Fe3P (I-4); DFT (r2SCAN); unit cell volume 363.5 Å³; number of atoms in the cell 32; volume per atom 11.36 Å³
Cs2LiRhF6 (P-3m1); r2SCAN+D3(BJ); unit cell volume (10 atoms) 168.5 Å³
Ag2CdGeS2Te2 (Fmm2); SCAN+rVV10; unit cell volume (32 atoms) 853.9 Å³; volume per atom 26.68 Å³
tetragonal Pb1 Ti2 Zn1 (P4/mmm, tetragonal); DFT-PBEsol; unit cell volume 69.13 Å³; number of formula units Z 1